Calculated properties

Within HSE06, ordered Ta0.5Nb0.5S2 [Pm, #6] is found to have a calculated Eg (1L) of 0.72 eV.
Within HSE06, Os2SrO8 [C2/m, #12] is found to have a calculated Eg (1L) of 1.65 eV.
Within HSE06, TiMnSe3 [P2_1/m, #11] is found to have a calculated Eg (1L) of 1.16 eV.
Within HSE06, InNaGe2Cl8 [P-1, #2] is found to have a calculated Eg (1L) of 4.34 eV.
CsH4I3 [C2/m, #12] was studied in HSE06, where its calculated Eg (1L) equals 3.02 eV.
stannous phosphite [Cc, #9] was studied in r2SCAN+rVV10, where its calculated Eg (1L) equals 4.48 eV, its calculated monolayer direct band gap equals 4.56 eV and its calculated SOC-included band gap Eg of the monolayer equals 4.43 eV.
YTeI [Pmmn, #59] was studied in HSE06, where its calculated Eg (1L) equals 2.21 eV.
Within HSE06, RhOF [Pmmn, #59] is found to have a calculated Eg (1L) of 2.29 eV.
Mg2In2SeS4 [P-3m1] was studied in HSE06, where its calculated Eg (1L) equals 1.59 eV.
NbFeTe3 [P2_1/m, #11] was studied in HSE06, where its calculated Eg (1L) equals 0.00 eV.
BiI2Cl [C2/m, #12] was studied in HSE06, where its calculated Eg (1L) equals 3.34 eV.
PuH2Br [R-3m, #166] was studied in HSE06, where its calculated Eg (1L) equals 3.19 eV.
PaBiS4 [P2/m, #10] was studied in HSE06, where its calculated Eg (1L) equals 2.51 eV.
Within HSE06, TaIrSe4 [Cm] is found to have a calculated Eg (1L) of 1.08 eV.
Within r2SCAN+U+rVV10, NiI3 [R-3, #148] is found to have a calculated Eg (1L) of 0.00 eV.
NbO2I [Pnma, #62] was studied in HSE06, where its calculated Eg (1L) equals 1.73 eV.
Within HSE06, copper antimony disulphide [Pnma, #62] is found to have a calculated Eg (1L) of 1.21 eV.
Within HSE06, PbHI3 [P-1, #2] is found to have a calculated Eg (1L) of 2.84 eV.
C4H5GdN2O7S [P2_1/c, #14] was studied in HSE06, where its calculated Eg (1L) equals 4.78 eV.
C10H8Dy2N4O14S [C2/c, #15] was studied in HSE06 (remark: 4f levels left out), where its calculated Eg (1L) equals 4.74 eV.
Within HSE06, C12H10CoN8 [P-1, #2] is found to have a calculated Eg (1L) of 2.80 eV.